Simulation summary

With r2SCAN, we obtain for Nb4MoFeB2 (I4/mcm) a magnetic moment per atom of 0.00 μB per atom.
With r2SCAN+rVV10, we obtain for rhombohedral Ga4Au5Sb3 (R-3m) a magnetic moment per atom of 0.00 μB per atom.
With r2SCAN, we obtain for Ti2Co (I4/mcm) a magnetic moment per atom of 0.00 μB per atom.
Calculations on hexagonal VMg2B6 (P6/mmm) with PBE yield a magnetic moment per atom of 0.00 μB per atom.
With r2SCAN+D4, we obtain for monoclinic GaN5O14 (C2) a magnetic moment per atom of 0.00 μB per atom.
Calculations on monoclinic Mo2O6·H2O (Cc) with r2SCAN yield a magnetic moment per atom of 0.00 μB per atom.
With r2SCAN, we obtain for orthorhombic HgMg2 (Pnma) a magnetic moment per atom of 0.00 μB per atom.
Calculations on hexagonal CuDy3GeSe7 (P63) with r2SCAN (remark: 4f moments left out) yield a magnetic moment per atom of 0.00 μB per atom.